Calculated properties

With r2SCAN, we obtain for rhodium ditelluride [C2/m] a middle principal plasma frequency normalised by the highest of 0.85, a solar absorptance of a flat surface of 47 %, a negative of the ratio of the real to the imaginary part of the permittivity at 1064 nm of 0.00, a reflectivity R(λ = 1064 nm) of 53 % and a reflectance difference between polarizations at 1064 nm of 9 points.
With r2SCAN, we obtain for IrSmSi<sub>3</sub> [I4mm] a modulus of elasticity in shear of 68.8 GPa, an elastic modulus of 177 GPa, a negative ratio of transverse to axial strain of 0.28, a D<sub>calc</sub> of 8.15 g cm⁻³, a bulk modulus (K) of 137 GPa and a Ranganathan–Ostoja-Starzewski anisotropy index of 0.04.
With M06-2X, we obtain for Sc2GaN3 [P21/m] a calculated smallest direct gap of 4.739 eV.
Calculations on V<sub>Ga</sub>-mediated Sn<sub>Ga</sub> diffusion in gallium nitride (wurtzite, 2- charge state) with HSE06 (remark: this method missed its lab check) yield a migration energy within the (0 0 1) plane of 2.43 eV.
Calculations on MgNa<sub>2</sub>SiO<sub>4</sub> [Pc] (temperature: 300) with PBEsol yield a κ<sub>L</sub> in the highest-conductivity direction (BTE, PBEsol, 300 K) of 6.68 W/m-K, an orientation-averaged κ<sub>ph</sub> at 300 K with all elements monoisotopic, from PBEsol Boltzmann transport of 5.57 W/m-K, a PBEsol-BTE ratio of four-phonon to total scattering for heat-transporting modes at T = 300 K of 9.8 %, a MFP above which phonons contribute half of κ<sub>L</sub> at 300 K from the Boltzmann transport equation with PBEsol of 42.7 nm, a lattice thermal conductivity along the a axis at 300 K from the Boltzmann transport equation with the PBEsol functional of 5.34 W/m-K and a BTE-calculated LTC parallel to the b axis at 300 K using the PBEsol functional of 4.68 W/m-K.
With r2SCAN + spin-orbit coupling, we obtain for Mn2PtSb6 [P-31m] a MAE per unit volume of 0.43 MJ/m³ and a MCA energy of 0.29 meV per magnetic atom.
Calculations on C<sub>36</sub>H<sub>42</sub>Cr [C2] with r2SCAN+rVV10 yield an average volume per atom of 8.4 Å³ per atom.
With PBEsol, we obtain for Sn<sub>2</sub>In<sub>7</sub> [P-31m] ((11-20) in-plane biaxial strain of +0.8%) a strain energy of 0.623 meV/atom and a ⟨σ<sub>∥</sub>⟩ (tension positive) of 0.597 GPa.
With r2SCAN, we obtain for PtPd<sub>5</sub>Mn<sub>4</sub> [C2/m] a DOS at the Fermi level (SOC included) of 0.35 per eV per atom.
With r2SCAN, we obtain for ZrAl3-type InPd<sub>3</sub> (remark: metallic, and in good metals electrons carry most of the heat) a κ<sub>e</sub> (Wiedemann–Franz, 300 K) of 85 W/m-K, a bulk/shear modulus ratio of 3.01, a longitudinal sound velocity of 4.54 km s⁻¹, a shear sound velocity of 2.18 km s⁻¹, an average speed of sound of 2.45 km s⁻¹, a Θ<sub>D</sub> of 290 K and a theoretical minimum κ<sub>L</sub> of 0.78 W/m-K.
Calculations on Fe<sub>2</sub>YSrO<sub>6</sub> [Pmn2<sub>1</sub>] with r2SCAN+U yield a net magnetic moment μ of 0.00 μ_B/atom.
With r2SCAN+U, we obtain for Cr<sub>4</sub>BaSb<sub>2</sub>O<sub>12</sub> [I4/m] a net magnetic moment μ of 0.00 μ_B/atom.
Calculations on V6NiAu [Pm-3] with r2SCAN (remark: The state that began with all its spins parallel has moments of quite other sizes, and lies 15 meV per spin above this order in r2SCAN, which is far less than in the model. So its spins don't follow the model, and none of these values can be relied on) yield a mean local plus induced spin moment per V atom of 1.09 μ_B.
With r2SCAN + spin-orbit coupling, we obtain for In2Se3 [P-3m1] (remark: The undoped crystal's own electrons and holes change the coefficient by 10 μV/K or more up to 10¹⁸ per cm³ at 300 K, up to 10²⁰ at 600 K and up to 10²⁰ at 900 K, and the second set's often at heavier doping and lower temperature too. Those values, of which some even have their sign reversed, hang on the gap, and on giving electrons and holes the same relaxation time. r2SCAN usually makes a gap too narrow. HSE06 gives these bands a gap of 0.60 eV) a S<sub>a</sub> (undoped, 300 K) of -396 μV K⁻¹, a S<sub>a</sub> (undoped, 600 K) of -221 μV K⁻¹, a S<sub>a</sub> (undoped, 900 K) of -165 μV K⁻¹, a thermoelectric power of the undoped crystal parallel to the c axis at 300 K of 98 μV K⁻¹, a thermoelectric power of the undoped crystal parallel to the c axis at 600 K of 77 μV K⁻¹ and a thermoelectric power of the undoped crystal parallel to the c axis at 900 K of 59 μV K⁻¹.
Calculations on Ir<sub>5</sub>ZrP [P4/mmm] with r2SCAN yield a bulk modulus B<sub>0</sub> of 290 GPa.
Calculations on C<sub>5</sub>H<sub>11</sub>NO<sub>2</sub>S [C2/c] with r2SCAN+rVV10 yield an absolute value of eQV_zz/h at the sulfur nucleus of 45.2 MHz and a highest nuclear quadrupole resonance frequency of sulfur of 23.9 MHz.
Calculations on a (110)-oriented Na<sub>2</sub>UO<sub>5</sub>B surface [Cmcm] (top layer O, then U) with r2SCAN+U yield an E<sub>surf</sub> of 0.87 J/m^2.
Calculations on cubic MgAu(111) grown on orthorhombic BaNb<sub>2</sub>O<sub>6</sub>(021) with r2SCAN+rVV10 yield a minimum distance across the interface d<sub>min</sub> of 1.91 Å and an interface dipole of 0.59 eV.
Calculations on LiNaH<sub>2</sub>S<sub>2</sub> [C2] with HSE06 yield a cell length a of 5.791 Å, a unit-cell parameter b of 5.781 Å and a unit-cell edge length c of 6.699 Å.
With r2SCAN, we obtain for Cs2CuCl4 [Pnma] an energy of cohesion of 3.15 eV atom⁻¹.
With r2SCAN with HSE06 band edges, we obtain for the U<sub>i</sub> defect in uranyl chloride [Pnma] (remark: further charges may be stable) an emission FWHM at 300 K for hole capture in charge state +1 of 0.43 eV.
With r2SCAN, we obtain for Al<sub>5</sub>Ni<sub>2</sub>Mn [I4/mmm] a number of 3d electrons per manganese atom in filled states of 5.9, a DOS-weighted average of E − E<sub>F</sub> over occupied Mn 3d states of -2.66 eV, a number of 3d electrons per nickel atom in filled states of 9.0, a DOS-weighted average of E − E<sub>F</sub> over occupied Ni 3d states of -2.59 eV, a number of 3p electrons per aluminum atom in filled states of 2.3 and a DOS-weighted average of E − E<sub>F</sub> over occupied Al 3p states of -4.51 eV.
With r2SCAN shifted to the HSE06 gap, we obtain for Li<sub>2</sub>SiSe<sub>3</sub> [Cmc2<sub>1</sub>] a static refractive index n(0) of 2.20, an electronic dielectric constant of 4.86, a 589 nm refractive index of 2.31, a long-wavelength birefringence of 0.068, a birefringence (λ = 589 nm) of 0.096 and an Abbe no. of 15.
With r2SCAN, we obtain for La2Ir4AsP3 [P-4m2] a number of 4s electrons per arsenic atom in filled states of 1.5, a DOS-weighted average of E − E<sub>F</sub> over occupied As 4s states of -12.30 eV, a number of 4p electrons per arsenic atom in filled states of 3.4, a DOS-weighted average of E − E<sub>F</sub> over occupied As 4p states of -4.99 eV, a number of 3p electrons per phosphorus atom in filled states of 3.5 and a DOS-weighted average of E − E<sub>F</sub> over occupied P 3p states of -5.11 eV.